Formula; Space group; Functional; Result
1T-SnSe2; P-3m1; SevenNet-l3i5+D3(BJ) (machine-learned potential); unit cell volume (Z = 1) 78.60 Å³
Cu2Al; P-3m1; PBEsol+D3; "unit cell volume (Z = 2) 71.15 Å³; volume per atom 11.86 Å³"
Sc4Rh4TeS3; P-43m; PET-OMat-S (machine-learned potential); "unit cell volume 221.1 Å³; number of formula units Z 1"
NiTcO3; R-3; r2SCAN+rVV10; "unit cell volume (hexagonal axes) 306.0 Å³; number of formula units Z 6; volume per atom 10.20 Å³"
CdHg3Te4; Amm2; r2SCAN meta-GGA; "unit cell volume 568.0 Å³; number of formula units Z 2; volume per atom 35.50 Å³"
MgMoO3; C2/m; r2SCAN meta-GGA; "unit cell volume 654.6 Å³; number of formula units Z 12"
Hg10SSe8Te; Cm; DFT (PBEsol); "volume of the unit cell 1167 Å³; number of formula units Z 2"
Sc2SiTe4; C2/m; r2SCAN+rVV10; "unit cell volume (Z = 2) 401.8 Å³; volume per atom 28.70 Å³"
ScTiZr6Cu4; I4mm; DFT (PBEsol); "unit cell volume 435.3 Å³; number of formula units Z 2; volume per atom 18.14 Å³"
In5NP4; R3m; PET-MAD-S 1.6+D3(BJ) (machine-learned potential); volume of the conventional unit cell (hexagonal axes, Z = 3) 696.2 Å³
WV2S4Se2; P3m1; BEEF-vdW; unit-cell volume (9 atoms) 185.3 Å³
NaCd2InS4; I-42m; r2SCAN meta-GGA; conventional cell volume (Z = 2) 416.0 Å³